Q: What does r2SCAN give for Y₃MgAg₂ (P4/mmm)?
A: The interband ε2 (0.5 eV) is 64, the interband ε2 (0.75 eV) is 46, the interband ε2 (1 eV) is 25, the interband ε2 (1.25 eV) is 16, the interband ε2 (1.5 eV) is 14 and the interband ε2 (2 eV) is 11.